Simulation summary

Task: estimate the r2SCAN result for ordered LiTa₀.₅Nb₀.₅O₃ (space group C2).
Answer: unit cell volume (20 atoms) 240.4 Å³ and volume per atom 12.02 Å³

Q: What does r2SCAN give for B2 caesium bromide?
A: The cell volume V is 80.92 Å³ and the number of atoms in the cell is 2.

Q: What does HSE06 give for calcium hafnium lead oxide (CaHfPb₂O₆) (space group F-43m) (remark: doubtful: two programs disagree under PBEsol)?
A: The volume of the conventional unit cell (Z = 4) is 567.9 Å³ and the volume per atom is 14.20 Å³.

Q: What does WC give for Sr2TiNbO6 (space group P4/mmm)?
A: The volume of the conventional unit cell (Z = 1) is 125.0 Å³.

Task: estimate the r2SCAN+rVV10 result for KBi(IO₃)₄ (space group Pnc2).
Answer: volume of the conventional unit cell (36 atoms) 547.2 Å³

Q: What does PBEsol give for intermetallic VCr (space group Cmmm)?
A: The unit cell volume (Z = 2) is 47.65 Å³ and the volume per atom is 11.91 Å³.

Q: What does SevenNet-l3i5 (machine-learned potential) give for ZnInAlO4 (space group R3m)?
A: The unit cell volume (hexagonal axes, 21 atoms) is 244.2 Å³.

Q: What does r2SCAN+U give for thallium magnesium neptunium oxide (Tl₂MgNp₃O₁₂) (space group P-1)?
A: The unit cell volume (18 atoms) is 318.8 Å³.

Task: estimate the r2SCAN result for HfNb₇C₂N₆ (space group Pmm2).
Answer: conventional cell volume 175.7 Å³, number of formula units Z 1 and volume per atom 10.98 Å³

Task: estimate the r2SCAN+D3(BJ) result for RuN₃O₃I (space group P6₃mc).
Answer: volume of the conventional unit cell (16 atoms) 329.1 Å³

Task: estimate the r2SCAN+rVV10 result for K2TcBr6 (space group Fm-3m).
Answer: unit cell volume 1087 Å³ and number of atoms in the cell 36

Q: What does PET-OMAD-S (machine-learned potential) give for HgZn4S5 (space group I-4)?
A: The unit cell volume is 405.2 Å³ and the number of formula units Z is 2.

Task: estimate the r2SCAN result for intermetallic Au₄Cu (space group I4/mmm).
Answer: cell volume (10 atoms) 163.7 Å³

Q: What does HSE06 give for BaCaAg₂Te₂F₂ (space group P4mm)?
A: The unit cell volume is 185.3 Å³ and the number of formula units Z is 1.

Q: What does PBEsol give for ordered Hf₀.₂₅Zr₀.₅Ti₀.₂₅O₂ (space group P-42m)?
A: The volume of the conventional unit cell is 128.1 Å³ and the number of atoms in the cell is 12.

Task: estimate the PBE result for ScAl₂BSb₄ (space group P3m1).
Answer: unit cell volume (Z = 1) 227.6 Å³

Task: estimate the r2SCAN result for Sc2Zn5In (space group Cmcm).
Answer: unit cell volume 569.6 Å³, number of atoms in the cell 32 and volume per atom 17.80 Å³

Task: estimate the PET-OMAD-S (machine-learned potential) result for Pb3Se4 (space group C2/m).
Answer: cell volume V (Z = 2) 414.0 Å³ and volume per atom 29.57 Å³

Task: estimate the r2SCAN result for intermetallic Sc₅Bi₃ (space group P6₃/mcm).
Answer: unit cell volume (Z = 2) 389.1 Å³ and volume per atom 24.32 Å³

Q: What does r2SCAN+rVV10 give for PtSeS (space group F-43m)?
A: The unit cell volume is 1048 Å³ and the number of formula units Z is 16.

Task: estimate the PBE result for SnSiGe₂ (space group I-42d).
Answer: conventional cell volume 411.1 Å³ and number of formula units Z 4

Task: estimate the r2SCAN result for intermetallic Ca₂Co₁₇ (space group R-3m).
Answer: volume of the conventional unit cell (hexagonal axes) 723.9 Å³ and number of atoms in the cell 57

Task: estimate the r2SCAN+rVV10 result for cesium rubidium silver antimonide (Cs₂RbAg₃Sb₂) (space group R-3m).
Answer: volume of the unit cell (hexagonal axes) 853.9 Å³, number of formula units Z 3 and volume per atom 35.58 Å³

Q: What does r2SCAN give for lithium actinium oxide (LiAcO₂) (space group Cmcm)?
A: The unit cell volume is 218.2 Å³, the number of atoms in the cell is 16 and the volume per atom is 13.64 Å³.